First-principles data

Cl16 Cs6 Ir3 Na3 O2 [P-1, triclinic] (well-separated dopants) was studied in optPBE-vdW (remark: doubtful: it includes the strain energy of another functional's geometry), where its interaction energy of the pair (negative for attraction) equals -0.073 eV.